First-principles data

Calculations on Sn2Co2Ni [P-6m2] with HSE12 (remark: not the ground state; doubtful: the run may have ended in a false, metastable or unconverged electronic or spin state) yield a lowest optical phonon at the zone centre (negative if imaginary) of -194.3 cm⁻¹.
Calculations on MnMg4Se2Te3 [Imm2] (on the lattice of Cd4MnSe2Te3) with GGA-PBEsol yield a lowest optical phonon at the zone centre (negative if imaginary) of 37.14 cm⁻¹.
With HSE, we obtain for InGeTe2 [R-3m] (+3% biaxial strain in the (0001) plane) a lowest optical phonon at the zone centre (negative if imaginary) of -37.17 cm⁻¹.
With r²SCAN, we obtain for Zn6PdCa [P4/mmm] a lowest optical phonon at the zone centre (negative if imaginary) of 29.09 cm⁻¹.
With MACE-MPA-0 (machine-learned potential), we obtain for ZnCd2MgSe4 [R3m] a lowest optical phonon at the zone centre (negative if imaginary) of 28.03 cm⁻¹.
With optPBE-vdW, we obtain for Cu2Ni [I4/mmm] (-2.4% uniaxial strain along [110]) a lowest optical phonon at the zone centre (negative if imaginary) of 141.0 cm⁻¹.
Calculations on BiAl2SbTe4 [P2/m] (on the lattice of Al2BiAsTe4) with PET-OMAD-S (machine-learned potential) yield a lowest optical phonon at the zone centre (negative if imaginary) of 30.97 cm⁻¹.
With MACE-MPA-0 (machine-learned potential), we obtain for Pd2AuSbSn [P3m1] a lowest optical phonon at the zone centre (negative if imaginary) of 47.87 cm⁻¹.
With GGA-PBEsol, we obtain for Al2CoY [Cmcm] a lowest optical phonon at the zone centre (negative if imaginary) of 119.7 cm⁻¹.
Calculations on GaAlP2 [P-4m2] (+1% biaxial strain in the (001) plane) with r²SCAN yield a lowest optical phonon at the zone centre (negative if imaginary) of 138.3 cm⁻¹, a mean lattice thermal conductivity at 300 K of 49.87 W/(m K), a lattice thermal conductivity across the c axis at 300 K of 54.56 W/(m K), a lattice thermal conductivity along the c axis at 300 K of 40.47 W/(m K) and a mean lattice thermal conductivity at 300 K with a single isotope of each element of 51.39 W/(m K).
With SevenNet-0 (machine-learned potential), we obtain for Ni2Ti [Cmcm] (+1% uniaxial strain along [010]) a lowest optical phonon at the zone centre (negative if imaginary) of 122.6 cm⁻¹.
Calculations on V4WNb [F-43m] (on the lattice of MnWV4) with r²SCAN yield a lowest optical phonon at the zone centre (negative if imaginary) of 179.7 cm⁻¹.
Calculations on rhombohedral barium bismuthate with GGA-PBEsol yield a lowest optical phonon at the zone centre (negative if imaginary) of -36.64 cm⁻¹.
With PET-OMat-S (machine-learned potential), we obtain for NiPtZnTa [I-4m2] a lowest optical phonon at the zone centre (negative if imaginary) of 122.6 cm⁻¹.
Calculations on SnHf2S4Se2 [Cm] with SevenNet-0+D3(BJ) (machine-learned potential) yield a lowest optical phonon at the zone centre (negative if imaginary) of 51.34 cm⁻¹.
Calculations on Al3In2N5 [R3m] (-1% biaxial strain in the (0001) plane) with GGA-PBEsol yield a lowest optical phonon at the zone centre (negative if imaginary) of 60.09 cm⁻¹.